compound	symmetry	method	width of hyperbolic range [eV]	mean interband ε2 from 800 to 2500 nm
Ca2Pd2Cu	Immm	r2SCAN	0.00	23
Y4Rh3Ga	Pmm2	r2SCAN	0.00	46
UTc2Cu	P4/mmm	r2SCAN	0.00	58
Lu3As2Se	P-3m1	r2SCAN	0.00	4.3
Sc11Ni4Al9	Cmmm	r2SCAN	0.00	34
Ag5SF4	I4/m	r2SCAN	0.34	3.5
C14 NdOs2	-	r2SCAN	0.00	53
MgPt2RhO6	Cmmm	r2SCAN	0.94	2.0
La2CuZn	P4/mmm	r2SCAN	0.00	30
ZrAg2	I4/mmm	r2SCAN	0.00	30
Nb14SnSb	Cmmm	r2SCAN	0.00	53
La2AuGa3Al4	P-4m2	r2SCAN	0.00	48
V6CP2	C2/m	r2SCAN	0.00	47
Sr2Rh5Zn5	Pmmm	r2SCAN	0.00	42
LaMg11Pt	C2/m	r2SCAN	0.00	54
Sc4PtAu3	Pmm2	r2SCAN	0.00	41
Mg3Zn11	Immm	r2SCAN	0.00	57
Ca5Ag4	C2/m	r2SCAN	0.00	29
Mg4CuZn	I422	r2SCAN	0.00	68
Y2PdZn4Ga3	P-4m2	r2SCAN	0.00	33
SrPd3In2	P6/mmm	r2SCAN	0.00	28
Ca3Mg7Rh4	C2/m	r2SCAN	0.00	44
Ag2Al3	R-3m	r2SCAN	0.00	72
Y4BiS2	Cmcm	r2SCAN+rVV10	0.00	31
ZrCu6Zn6	Immm	r2SCAN	0.00	64
HfNbCN	R3m	r2SCAN	0.43	16
Zr5Mn4Fe	P4/mmm	r2SCAN	0.00	30
LaPdAuAl2	P4/nmm	r2SCAN	0.00	43
Hf3Pt2CuZn3	P-62m	r2SCAN	0.00	31
Ta2V3P2	C2/m	r2SCAN	0.00	43
LaPd8P2	C2/m	r2SCAN	0.00	41
SrCa3Mg3	Cmmm	r2SCAN	0.00	24